DFT results

FeIrAl2 (Fm-3m); r²SCAN; optical dielectric constant (real part, 633 nm): -1.4; absorptive part ε_2 of the complex permittivity for 633 nm light: 17
Ca3In2Si4 (C2/m, no. 12); r²SCAN; optical dielectric constant (real part, 633 nm): 10; absorptive part ε_2 of the complex permittivity for 633 nm light: 25
Ti6AlGe (P-6m2, no. 187); r²SCAN; optical dielectric constant (real part, 633 nm): 4.7; absorptive part ε_2 of the complex permittivity for 633 nm light: 25
Y3Au4Si4 (Immm, no. 71); r²SCAN; optical dielectric constant (real part, 633 nm): 3.3; absorptive part ε_2 of the complex permittivity for 633 nm light: 10
YRu2BC (Cmcm); r²SCAN; optical dielectric constant (real part, 633 nm): 0.71; absorptive part ε_2 of the complex permittivity for 633 nm light: 23
Ca2YMgSe4 (P2/m, no. 10); r²SCAN; optical dielectric constant (real part, 633 nm): 2.9; absorptive part ε_2 of the complex permittivity for 633 nm light: 0.85
Sr2RuAuN (P4/mmm); r²SCAN; optical dielectric constant (real part, 633 nm): -4.3; absorptive part ε_2 of the complex permittivity for 633 nm light: 9.8
HfFeIrSn (F-43m); r²SCAN; optical dielectric constant (real part, 633 nm): 8.2; absorptive part ε_2 of the complex permittivity for 633 nm light: 13
CaRh4Si3 (P4/mmm); r²SCAN; optical dielectric constant (real part, 633 nm): -0.82; absorptive part ε_2 of the complex permittivity for 633 nm light: 20
Ag4Au2Ga (Cmmm, no. 65); r²SCAN; optical dielectric constant (real part, 633 nm): -13; absorptive part ε_2 of the complex permittivity for 633 nm light: 11
MnCuGa (P63/mmc); r²SCAN; optical dielectric constant (real part, 633 nm): 3.9; absorptive part ε_2 of the complex permittivity for 633 nm light: 21
SrCaCuTe3 (Cmcm, no. 63); r2SCAN+rVV10; optical dielectric constant (real part, 633 nm): 3.6; absorptive part ε_2 of the complex permittivity for 633 nm light: 0.67